We ran DFT-r2SCAN on InBa3Sb2O9 in No. 164 and found that its resistivity times mean free path along worst axis is 158 ×10⁻¹⁶ Ω m². We ran DFT (HSE06) on CuHgO2 in C2/m (start: HSE06) and found that its band gap of the HSE06 run from which G0W0 starts is 2.38 eV. We ran PBEsol+DMFT on Pd2Fe7 in No. 164 and found that its largest lasting moment of a d shell in the paramagnet is 2.420 μB and its largest instantaneous moment of a d shell is 2.683 μB. We ran DFT-r2SCAN on Na4OBr2 in I4/mmm and found that its electronic permittivity is 2.79, its ionic permittivity is 5.39, its refractive index is 1.67, its birefringence is 0.003, its reflectance below the gap is 0.063 and its electronic polarisability is 13.3 Å³ per formula unit. We ran r2SCAN+rVV10 on CaN2H20B4 in No. 41 and found that its quadrupole coupling size (N) is 1.26 MHz and its highest NQR line (N) is 1.00 MHz. When RbAtF in I4/mmm is calculated with DFT-HSE06, the theoretical band gap is 1.65 eV. We ran DFT-r2SCAN on Al2GaScN4 in No. 111 (-4.5% uniaxial strain along [001]) and found that its lattice constant a is 4.597 Å, its lattice constant c is 4.366 Å, its density is 4.044 g/cm³, its mean distance to the nearest neighbour is 1.934 Å, its shortest distance from Ga to its first shell of neighbours is 1.969 Å and its longest distance from Ga to its first shell of neighbours is 1.969 Å. When amorphous Al-doped SiO2 (13 cation % Al) is calculated with r2SCAN+rVV10 (remark: a learned potential made the glass; the cells have voids), the mean Born charge (Al) is 2.62 e, the mean Born charge (O) is -1.61 e and the mean Born charge (Si) is 3.18 e. When Cr2CaAs2 in No. 139 is calculated with DFT-r2SCAN, the resistivity times mean free path along worst axis is 40.7 ×10⁻¹⁶ Ω m². When Nb3InBa4O12 in No. 229 is calculated with DFT-r2SCAN, the colour CIELAB (L*) is 38, the colour CIELAB (a*) is -5, the colour CIELAB (b*) is -8 and the colour CIELAB (C*) is 10. When FeTh in No. 63 is calculated with DFT-r2SCAN, the bulk modulus is 66 GPa. We ran HSE06 + SOC on the In0.3125Ga0.6875Sb/In0.375Al0.625As0.625Sb0.375 interface, coherently strained to (001)-oriented In0.125Al0.875Sb and found that its electron barrier from the first layer into the second is 0.142 eV, its hole barrier from the first layer into the second is 0.500 eV, its theoretical first layer's gap is 0.299 eV and its theoretical second layer's gap is 0.940 eV.